Computed values

marcasite FeTe2 [#58] by rev-vdW-DF2 => unit cell volume (6 atoms) 126.5 Å³, volume per atom 21.09 Å³
Ba2Pt4Ge3Bi [#115] by r²SCAN => unit cell volume 222.1 Å³, number of formula units Z 1
ScPtP [#62] by r²SCAN => unit cell volume 189.5 Å³, number of formula units Z 4, volume per atom 15.79 Å³
CdHgZnS3 [#156] by Stillinger-Weber (force field) => unit cell volume 138.6 Å³, number of formula units Z 1
Ga4PAs2N [#38] by PBEsol => unit cell volume (16 atoms) 302.0 Å³
ZrTiO4 [#115] by SevenNet-0 (machine-learned potential) => unit cell volume 65.32 Å³, number of atoms in the cell 6
rock salt SnTe [#225] by CHGNet 0.3.0 (machine-learned potential) => unit cell volume 264.2 Å³, number of formula units Z 4
Fe11O16 [#10] by r²SCAN+U => unit cell volume 294.0 Å³, number of formula units Z 1
La2HgGeO6 [#123] by PBEsol => unit cell volume 135.6 Å³, number of formula units Z 1
Y2Ni2Te [#187] by HSE06 => unit cell volume 111.2 Å³, number of atoms in the cell 5, volume per atom 22.24 Å³
CaMgO2 [#59] by r²SCAN => unit cell volume 1004 Å³, number of formula units Z 20
Hf3Rh2Pt [#123] by r²SCAN (remark: doubtful) => unit cell volume 105.5 Å³, number of atoms in the cell 6
Ba4Hf3O10 [#139] by HSE06 => unit cell volume (Z = 2) 524.6 Å³
ScAlIn2 [P4/mmm] by PBE => unit cell volume 84.25 Å³, number of formula units Z 1
In2B2PAsSb2 [#38] by r²SCAN => unit cell volume 359.3 Å³, number of atoms in the cell 16
Ge4S5Te3 [#8] by PET-OMat-S (machine-learned potential) (remark: doubtful: it relaxed to a cell whose proportions differ from the given one's by over 8%) => unit cell volume (24 atoms) 586.5 Å³
1T-MnSe2 [P-3m1] by r²SCAN => unit cell volume (Z = 1) 66.48 Å³
wurtzite-derived Mg2SbN3 [Cmc21] by r²SCAN+rVV10 => unit cell volume 321.8 Å³, number of atoms in the cell 24, volume per atom 13.41 Å³
BaSn2 [#62] by HSE03 => unit cell volume 887.8 Å³, number of formula units Z 8
SiGe2P4 [#227] by WC => unit cell volume 1050 Å³, number of atoms in the cell 56
V2MnNi [#123] by vdW-DF-cx => unit cell volume 46.89 Å³, number of formula units Z 1
In3AlBi4 [#215] by r²SCAN+rVV10 => unit cell volume (8 atoms) 265.2 Å³, volume per atom 33.15 Å³
PdNi8 [#139] by r²SCAN+rVV10 => unit cell volume 197.2 Å³, number of atoms in the cell 18, volume per atom 10.96 Å³
LiMg2AlSe4 [I-4] by HSE12+SOC => unit cell volume 393.0 Å³, number of atoms in the cell 16, volume per atom 24.56 Å³